Simulation summary

orthorhombic La2RuP (lanthanum ruthenium phosphide) (#38) by r²SCAN => N(EF) 0.72 per eV per atom
trigonal RbEu2Cl6 (rubidium europium chloride) (#162) by r²SCAN+rVV10 => Eu magnetic moment 6.45 μB
I-42d MgSiAs2(001) on top of F-43m ZnSe(100), coincidence cell 2 by r²SCAN+rVV10 with dielectric-dependent hybrid r²SCAN band edges (remark: not checked against measurements) => VBM of MgSiAs2 relative to ZnSe 0.51 eV, CBM of MgSiAs2 relative to ZnSe -0.26 eV
Pd8AuIn2 (C2/m) by r²SCAN => shear modulus 47.1 GPa, Young modulus 129 GPa, Poisson's ratio 0.37, crystal density 12.1 g/cm3, bulk modulus B 159 GPa, AU 1.0
tetragonal Sc-Co-Rh compound Sc2CoRh (#123) by r²SCAN => minimum scandium–cobalt bond distance d_min 2.76 Å, minimum scandium–rhodium bond distance d_min 2.76 Å
monoclinic Ba2Bi2O5 (barium bismuth oxide) (#14), Ba and Bi on each other's sites, charge: 0 by r²SCAN => formation energy of a close antisite pair 1.43 eV
monoclinic CuNb13O33 (copper niobium oxide) (#12), magnesium dopant on a copper site (Mg_{Cu}) by r²SCAN with HSE06 band edges (remark: further charges may be stable; By its imaginary polar vibration the perfect crystal would distort at 0 K, and these numbers are for the undistorted form) => (+/0) level's depth below the conduction band minimum 0.00 eV
tetragonal Zn2SiTe4 (#121), for T = 300 K by r²SCAN+rVV10 => phonon thermal conductivity along the a axis 4.7 W/(m·K), lattice thermal conductivity along the b axis 4.7 W/(m·K), lattice thermal conductivity along [001] 6.8 W/(m·K)